DFT results

Calculations on Sc3HfPt4 (space group Pmmm) with DFT (r2SCAN) yield an E_above_hull of 58 meV/atom, a cohesive energy (E<sub>coh</sub>) of 6.38 eV per atom, a DOS at E<sub>F</sub> of 0.61 per eV per atom, a bare electronic specific heat coefficient γ of 11.52 mJ/(mol K²), a mass per unit volume of 12.65 g/cm3 and a spin-orbit-corrected formation energy per atom of -1.217 eV per atom. Calculations on FeNi5P (space group P4/mmm) with DFT (r2SCAN) yield an E_above_hull of 10 meV/atom, a cohesive energy (E<sub>coh</sub>) of 4.77 eV per atom, a DOS at E<sub>F</sub> of 0.24 per eV per atom, a bare electronic specific heat coefficient γ of 3.99 mJ/(mol K²) and a mass per unit volume of 8.05 g/cm3. Calculations on Cu<sub>5</sub>Zn (space group Cmmm, no. 65) with DFT (r2SCAN) yield an E_above_hull of 3 meV/atom, a cohesive energy (E<sub>coh</sub>) of 3.54 eV per atom, a DOS at E<sub>F</sub> of 0.28 per eV per atom, a bare electronic specific heat coefficient γ of 4.02 mJ/(mol K²) and a mass per unit volume of 9.02 g/cm3. With DFT (r2SCAN), we obtain for NiBi2 a volume change relative to the constituent elements of -14.1 %, a formation enthalpy of 6.12 kJ/mol, a decomposition energy (compound minus competing phases) of 6.0 kJ/mol, an E of 49.9 GPa, a B of 43 GPa and a shear modulus G of 19 GPa.